r²SCAN gives orthorhombic calcium aluminum sulfide CaAl₂S₄ [#70] (300 K) a frequency below which heat is carried (50%) of 53 cm-1 and a frequency below which heat is carried (90%) of 202 cm-1. r²SCAN gives Gd3Cu3Sb4 [I-43d] (at 300 K) a frequency below which heat is carried (50%) of 37 cm-1 and a frequency below which heat is carried (90%) of 110 cm-1. r²SCAN gives orthorhombic indium aluminum nitride In₂AlN₃ [#36] (300 K) a frequency below which heat is carried (50%) of 62 cm-1 and a frequency below which heat is carried (90%) of 120 cm-1. r2SCAN+rVV10 gives monoclinic barium calcium gallium arsenide Ba₂CaGa₂As₄ [#12] (600 K) a frequency below which heat is carried (50%) of 42 cm-1 and a frequency below which heat is carried (90%) of 97 cm-1.